Calculated properties

formula, symmetry, method, result
Ba3Y2O6, I4/mmm, r²SCAN, volume of the unit cell 411.0 Å³; number of formula units Z 2
TbCuC2, No. 38, SevenNet-0 (machine-learned potential), volume of the unit cell 102.5 Å³; number of formula units Z 2
AgTaXe2I6, No. 225, HSE06, volume of the unit cell (Z = 4) 1653 Å³
ordered Ta0.5Nb2.5In, No. 139, PET-OMAD-S (machine-learned potential), volume of the unit cell 294.2 Å³; number of atoms in the cell 16
V2O3(OH)2, C2/m, r²SCAN+U+rVV10, volume of the unit cell (18 atoms) 170.6 Å³
CdSnGeO2Br2, No. 8, LDA, volume of the unit cell 286.7 Å³; number of formula units Z 2; volume per atom 20.48 Å³
ordered K0.5Na0.5SbS2, No. 1, r²SCAN+rVV10, volume of the unit cell (8 atoms) 206.9 Å³
FePd2Co3Ni3, No. 157, PET-OMat-S (machine-learned potential), volume of the unit cell (Z = 1) 107.1 Å³; volume per atom 11.90 Å³
Ni2Ga3, No. 164, PET-OMat-S (machine-learned potential), volume of the unit cell 70.46 Å³; number of formula units Z 1; volume per atom 14.09 Å³
C11H13ClN2O, No. 2, r²SCAN+D4, volume of the unit cell (Z = 2) 531.0 Å³
ordered Al2Se0.5S2.5, No. 1, r²SCAN+rVV10, volume of the unit cell (10 atoms) 221.2 Å³
LaNi, No. 63, r²SCAN, volume of the unit cell 182.2 Å³; number of formula units Z 4
WMnFe4, No. 186, PBEsol, volume of the unit cell 136.0 Å³; number of atoms in the cell 12
KNiO2, No. 122, r²SCAN+U, volume of the unit cell (16 atoms) 237.3 Å³; volume per atom 14.83 Å³
Cd2OSe, I-42d, PBEsol, volume of the unit cell 338.4 Å³; number of formula units Z 4; volume per atom 21.15 Å³
Ba2GeTe4, No. 11, PET-OMat-S (machine-learned potential), volume of the unit cell (14 atoms) 553.9 Å³; volume per atom 39.56 Å³
La2Pt3Hg3, No. 38, r²SCAN, volume of the unit cell 369.5 Å³; number of formula units Z 2; volume per atom 23.10 Å³
double perovskite Ca2AlTaO6, -, r²SCAN, volume of the unit cell (Z = 2) 221.2 Å³; volume per atom 11.06 Å³
ZrAgZn2, No. 225, PET-OMat-S (machine-learned potential), volume of the unit cell (Z = 4) 272.7 Å³
YAu2Si2, No. 139, r²SCAN, volume of the unit cell 183.7 Å³; number of atoms in the cell 10
Ag2SbS3, No. 44, optB88-vdW, volume of the unit cell 286.1 Å³; number of formula units Z 2
B2PAs, No. 115, SevenNet-0 (machine-learned potential), volume of the unit cell 51.34 Å³; number of formula units Z 1; volume per atom 12.83 Å³
Ba16Hf7WO32, No. 123, PBEsol, volume of the unit cell (56 atoms) 910.6 Å³; volume per atom 16.26 Å³
hexagonal Laves phase LaOs2, -, rVV10, volume of the unit cell 240.1 Å³; number of atoms in the cell 12
VSiF6, R-3, r²SCAN+U, "volume of the unit cell (hexagonal axes, Z = 3) 276.5 Å³"
Ca2OsH6, No. 225, PBE, volume of the unit cell (Z = 4) 381.9 Å³
Li3Tl2Pb, No. 164, r²SCAN, volume of the unit cell 127.1 Å³; number of atoms in the cell 6
HfTa2C3, I4/mmm, PBEsol, volume of the unit cell 136.3 Å³; number of atoms in the cell 12
SrInGaSe4, I222, MACE-MPA-0 (machine-learned potential), volume of the unit cell 408.7 Å³; number of formula units Z 2
Co3SiGe3, No. 8, SG4, volume of the unit cell 185.2 Å³; number of formula units Z 2
Tl2Cu2SnTe4, Ibam, HSE06, volume of the unit cell (36 atoms) 1112 Å³; volume per atom 30.88 Å³
L10 PdNi, -, EAM (force field), volume of the unit cell (Z = 1) 26.27 Å³